First-principles data

Compound & Symmetry & Functional & Result \\
\hline
Fe$_{2}$CoAl & P4/nmm, tetragonal & DFT (r2SCAN) & unit-cell volume 93.92 Å³; number of atoms in the cell 8; volume per atom 11.74 Å³ \\
MnCo4Ga3 & R-3m & r2SCAN+rVV10 & unit-cell volume (hexagonal axes) 276.3 Å³; number of atoms in the cell 24 \\
Al2B2N3As & Imm2 & rev-vdW-DF2 & unit-cell volume 195.7 Å³; number of formula units Z 2 \\
Ti$_{4}$O & Cmce, orthorhombic & DFT (PBEsol) & unit-cell volume 280.0 Å³; number of atoms in the cell 20 \\
InGaSe$_{2}$ & P4/mmm, tetragonal & DFT (r2SCAN) & unit-cell volume 92.04 Å³; number of formula units Z 1 \\
ZrBiH & P4/nmm, tetragonal & r2SCAN+rVV10 & unit-cell volume 105.6 Å³; number of formula units Z 2 \\
Ba$_{2}$GaNbO$_{6}$ & P4/mmm, tetragonal & MACE-MPA-0 (machine-learned potential) & unit-cell volume (Z = 1) 138.7 Å³ \\
Rb$_{2}$AgMoF$_{6}$ & Fm$\bar{3}$m, cubic & r2SCAN+U & unit-cell volume 700.4 Å³; number of formula units Z 4 \\
cubic potassium chlorostannate & Fm$\bar{3}$m, cubic & AM05 & unit-cell volume 1068 Å³; number of atoms in the cell 36 \\
LiCdCoF6 & C2/c & r2SCAN+U & unit-cell volume 427.7 Å³; number of formula units Z 4; volume per atom 11.88 Å³ \\
rutile MgF2 & P42/mnm & PBE+D3(BJ) & unit-cell volume (Z = 2) 66.18 Å³ \\
Sm$_{2}$Co$_{15}$Zn$_{2}$ & R$\bar{3}$m, rhombohedral & DFT (PBE) & unit-cell volume (hexagonal axes) 745.0 Å³; number of atoms in the cell 57 \\
U$_{2}$Ir$_{2}$Sn & P4/mbm, tetragonal & DFT (PBEsol) & unit-cell volume (Z = 2) 200.5 Å³ \\
CdHg$_{3}$S$_{2}$Te$_{2}$ & R3m, rhombohedral & HISS & unit-cell volume (hexagonal axes) 716.3 Å³; number of atoms in the cell 24 \\
ScTaPbGe$_{3}$ & C2, monoclinic & PET-OMAD-S (machine-learned potential) & unit-cell volume 221.2 Å³; number of atoms in the cell 12; volume per atom 18.43 Å³ \\
NiAs-type TiSe & P63/mmc & DFT (r2SCAN) & unit-cell volume (4 atoms) 68.70 Å³ \\
SrMn(CO3)2 & P-1 & r2SCAN+U & unit-cell volume 239.0 Å³; number of formula units Z 2 \\
SnO$_{2}$ (tin(IV) oxide) & C2/m, monoclinic & MACE-MPA-0 (machine-learned potential) & unit-cell volume 238.8 Å³; number of formula units Z 6; volume per atom 13.26 Å³ \\
KCd2BO3BrCl & R3 & DFT (r2SCAN) & unit-cell volume (hexagonal axes) 685.7 Å³; number of formula units Z 3 \\
BAlNAs & R3m, rhombohedral & HISS & unit-cell volume (hexagonal axes) 300.7 Å³; number of formula units Z 6 \\
BaGa$_{3}$Al$_{4}$ & P4/mmm, tetragonal & N12 & unit-cell volume (8 atoms) 160.6 Å³ \\
Y2ScTiO6 & R-3 & DFT (PBEsol) & unit-cell volume (hexagonal axes, Z = 3) 362.7 Å³ \\
NbCo & P21/m & DFT (r2SCAN) & unit-cell volume 56.71 Å³; number of atoms in the cell 4 \\
RbBe$_{2}$BO$_{3}$F$_{2}$ & R32, rhombohedral & DFT (PBEsol) & unit-cell volume (hexagonal axes, 27 atoms) 339.4 Å³ \\
Ti5SiSb2 & Pnma & DFT (r2SCAN) & unit-cell volume 566.4 Å³; number of atoms in the cell 32; volume per atom 17.70 Å³ \\
MgAl$_{2}$Se$_{4}$ & I$\bar{4}$2m, tetragonal & DFT (r2SCAN) & unit-cell volume 353.1 Å³; number of atoms in the cell 14 \\
AgHgSI & Pmma, orthorhombic & BEEF-vdW & unit-cell volume 512.7 Å³; number of formula units Z 4; volume per atom 32.05 Å³ \\
La2GdSb3 & P-3m1 & r2SCAN+rVV10 & unit-cell volume (Z = 1) 199.7 Å³ \\
alpha-cuprous azide & - & DFT (PBE) & unit-cell volume (32 atoms) 629.4 Å³ \\
MgCo$_{2}$P$_{2}$ & I4/mmm, tetragonal & DFT (r2SCAN) & unit-cell volume (10 atoms) 126.9 Å³; volume per atom 12.69 Å³ \\
TiNbSe$_{4}$ & P$\bar{3}$m1, trigonal & HSE06+D3(BJ) & unit-cell volume 120.2 Å³; number of atoms in the cell 6 \\
K$_{4}$Hf$_{3}$Ti$_{9}$N$_{16}$ & P4mm, tetragonal & DFT (r2SCAN) & unit-cell volume 411.5 Å³; number of formula units Z 1 \\